First-principles data

r2SCAN+rVV10 run on ZnTe₅ in Cmmm, No. 65 finished: resistivity times mean free path along worst axis = 35.1 ×10⁻¹⁶ Ω m²
Boltzmann equation in PET-MAD, on a structure that the potential relaxed and DFT didn't run on Al₂Zn₂S₅ in C2, No. 5, temperature: 300, grain: 20 finished: mean lattice thermal conductivity in grains of 20 nm at 300 K by the Boltzmann equation in a learned potential = 1.61 W/(m K)
r²SCAN run on Rh₂GeAs in Pmc2₁, No. 26 finished: elastic constant (C11) = 256 GPa, elastic constant (C12) = 137 GPa, elastic constant (C13) = 121 GPa, elastic constant (C22) = 261 GPa, elastic constant (C23) = 121 GPa, elastic constant (C33) = 334 GPa
r2SCAN+SOC run on U₃HgTl₄O₁₂ in Im-3m, No. 229 finished: r2SCAN gap with the coupling = 1.52 eV
r²SCAN run on NiCoMg in Amm2, No. 38 finished: shear modulus = 61.5 GPa, Young's modulus = 159 GPa, Poisson ratio = 0.29, density = 6.03 g/cm³, hydrostatic bulk modulus = 127 GPa, universal anisotropy index = 0.16
r2SCAN+rVV10 run on tetragonal Pb₂CsCl₅ in I4/mcm, No. 140 finished: mean Bader charge (Cs) = 0.87 e, mean Bader charge (Pb) = 1.32 e, mean Bader charge (Cl) = -0.70 e
r²SCAN run on Ga₂CuTi₃ in Cmmm, No. 65 finished: quadrupole coupling size (Ga) = 28.8 MHz, highest NQR line (Ga) = 14.4 MHz
r²SCAN run on FeCr2Se4 in C2/m finished: electrons per atom (filled shells, Fe 3d) = 6.4, band centre from the valence band top (filled shells, Fe 3d) = -3.33 eV, electrons per atom (filled shells, Cr 3d) = 4.8, band centre from the valence band top (filled shells, Cr 3d) = -2.40 eV, electrons per atom (filled shells, Se 4p) = 4.7, band centre from the valence band top (filled shells, Se 4p) = -3.32 eV
GGA-PBEsol run on Si₃CGe₂ in Cm, No. 8, neutral vacant C site, 36-atom simulation cell finished: density of states within about 0.4 eV of the Fermi level = 0.153 states/eV per atom
r²SCAN run on Mo₂PaO₈ in Cm, No. 8 finished: net spin moment (with spin-orbit coupling) = 0.99 μB per formula unit
r2SCAN+rVV10 run on ordered ReBr₀.₅Cl₃.₅ in P2/c, No. 13 finished: bulk modulus = 18 GPa
r2SCAN with HSE06 band edges run on benitoite-type MgKP₃O₉, vacant Mg site (remark: further charges may be stable) finished: unpaired electrons (charge -1) = 1, unpaired electrons (charge -2) = 0.00
r²SCAN run on Ti₃Pt₅/6H-SiC(0001) finished: interface energy = 1.65 J/m²
r²SCAN run on PdRuY₂C in P4/mmm, No. 123 finished: electrons per atom (filled shells, C 2p) = 3.2, band centre from the Fermi level (filled shells, C 2p) = -3.49 eV
r2SCAN+U run on VHfO₄ in I4₁md, No. 109, (310)-oriented surface, terminated by 2 O over O, O, HfV and 2 O, from the bulk band edges finished: surface electron affinity = 5.1 eV
r2SCAN shifted to the HSE06 gap+SOC run on PbLi₂SiSe₂S₂ in C2, No. 5 finished: calculated onset above band gap = 0.20 eV, onset of direct absorption at 10 per μm = 2.52 eV, direct absorption at 589 nm = 4.2 per μm, efficiency of an ideal solar cell 0.5 μm thick by direct absorption = 20.4 %
r2SCAN+U run on MoInCa₂O₆ in P2₁/c, No. 14 finished: net moment = 0.0 μB/atom
r²SCAN run on Mo₉Ta₂ in C2/m, No. 12 finished: bulk modulus = 262 GPa
r2SCAN+rVV10 run on CuC₁₀N₃H₉Cl₂ in C2, No. 5 finished: electrons per atom (filled shells, H 1s) = 0.7, band centre from the valence band top (filled shells, H 1s) = -6.26 eV, electrons per atom (filled shells, Cl 3p) = 5.6, band centre from the valence band top (filled shells, Cl 3p) = -1.75 eV
mBJ run on BiYAg₂Te₄ in P2/m, No. 10 (remark: doubtful: the gap is so narrow that the bands may be inverted) finished: hole mass (harmonic mean over directions) = 0.205 m_e
r2SCAN+SOC run on YBSe₃ in P2₁/c, No. 14 finished: valence spin splitting = 0.00 meV, valence spin splitting coefficient α = 0.00 eV Å, conduction spin splitting = 0.00 meV, conduction spin splitting coefficient α = 0.00 eV Å
r²SCAN run on SnTiZn₂N₄ in Pmn2₁, No. 31 finished: net moment = 0.0 μB/atom
r2SCAN+rVV10 run on CaBa₂P₂ in P2₁/c, No. 14, at a temperature of 300 K finished: frequency below which heat is carried (50%) = 30 cm-1, frequency below which heat is carried (90%) = 170 cm-1
r2SCAN+rVV10 run on Sn₄AuTe₂Se in P2/m, No. 10 finished: unscreened plasma energy of free electrons = 5.18 eV, least unscreened plasma energy over polarisations = 4.93 eV, lowest plasmon = 14.90 eV, plasmonic quality −ε1/ε2 at 633 nm = 0.34, sunlight absorbed by an opaque piece = 30 %, daylight through a 10 nm film = 15 %